Computed values

formula	symmetry	theory	remark	result
Gd₅Si₃ on top of 4H-SiC (0001)	-	r²SCAN with HSE06 band edges	this method failed its lab check; 4f levels left out	ΦBn 1.04 eV; ΦBp 2.09 eV
Cu2HgSiTe3S	Cm	r2SCAN meta-GGA	doubtful: the gap is so narrow that the bands may be inverted	average electron effective mass 0.16 m0